Simulation summary

Ni2B (dinickel boride) [I4/mcm], (101) surface plane, spin-restricted by DFT-r2SCAN → vacuum work function 4.9 eV
Fm-3m KI(100) on I4/mmm Ca4As2O(001) by r2SCAN+rVV10 → interface separation energy 0.276 J m⁻², shortest interatomic distance across the interface 3.38 Å, interfacial dipole energy -0.385 eV
Bi1 O4 Y1 [I4_1/amd] by DFT-PBEsol (remark: doubtful) → ε_s 17
Ag1 B2 Ti2 [Cmmm] by rev-vdW-DF2 (remark: doubtful: it includes the strain energy of another functional's geometry) → heat of formation -0.6 eV atom⁻¹
Al2 Fe1 Mn1 [I4/mmm] by DFT-r2SCAN → partial DOS of Mn 3d states at E_F per eV and Mn atom 0.50, partial DOS of Fe 3d states at E_F per eV and Fe atom 0.74, partial DOS of Al 3p states at E_F per eV and Al atom 0.24
Au4 Ba2 Bi1 Zn3 [P-4m2] by DFT-r2SCAN → heat of formation -0.5 eV atom⁻¹
Ce1 P2 Ru2 [I4/mmm] by DFT-r2SCAN → plasma frequency ω_p 2.73 eV, √⟨v_F²⟩ 2.86 ×10⁵ m/s, ρ·λ 21.3 ×10⁻¹⁶ Ω m², minimum plasma energy ħω_p 2.47 eV, maximum Drude plasma frequency 3.19 eV, electrical resistivity times electron mean free path (ρ·λ) for transport along the best axis 18.5 ×10⁻¹⁶ Ω m²
La1 Zn13 [Fm-3c], neutral lanthanum vacancy, μ_La at the La-rich limit by DFT-r2SCAN → E_form 3.7 eV
C2H8N8O6Sr [C2/c] by r2SCAN+rVV10 → splitting of the top two valence bands 0.00 eV
Cd2 O1 S1 [I-42d], oxygen hopping between interstitial positions, path: the easiest by r2SCAN on a learned potential's paths → migration barrier 1.36 eV
C4 Ti3 V1 (110) [Cmmm], outermost layer half a layer of Ti, subsurface 2 C by DFT-r2SCAN → scalar surface stress ½ Tr f (positive if tensile) 0.2 N/m
β-Al0.25Ga1.75O3/β-AlIn0.5Ga0.5O3 on β-Al0.25Ga1.75O3(010) by a dielectric-dependent hybrid+SOC (remark: this method failed a lab check: barrier for holes) → valence-band edge of β-Al0.25Ga1.75O3 above that of β-AlIn0.5Ga0.5O3 0.082 eV
SrGeO3 [Pm-3m], electrons by r2SCAN+SOC (remark: The undoped crystal's own electrons and holes change the coefficient by 10 μV/K or more up to 10¹⁸ per cm³ at 900 K, and the second set's often at heavier doping and lower temperature too. Those values hang on the gap, and on giving electrons and holes the same relaxation time. r2SCAN usually makes a gap too narrow. HSE06 gives these bands a gap of 2.01 eV) → thermopower at room temperature for a doping level of 1e+18 cm⁻³ -277 uV/K, thermopower at room temperature for a doping level of 1e+19 cm⁻³ -109 uV/K, thermopower at room temperature for a doping level of 1e+20 cm⁻³ -28 uV/K
Al1 Au1 Cu2 [P4/mmm] by RPA@r2SCAN → heat of formation -0.2 eV atom⁻¹
C15 ZrMo2 [Fd-3m], (110) surface, ending in Mo over ZrMo and, on the other side, ending in ZrMo over Mo by DFT-r2SCAN → average surface energy 2.80 J m⁻², tensile surface stress averaged over both faces and all in-plane directions 2.1 N/m
Ir1 Ru1 Y1 Zr1 [F-43m] by DFT-r2SCAN → partial DOS of Y 4d states at E_F per eV and Y atom 0.13, partial DOS of Zr 4d states at E_F per eV and Zr atom 0.30, partial DOS of Ru 4d states at E_F per eV and Ru atom 0.41, partial DOS of Ir 5d states at E_F per eV and Ir atom 0.29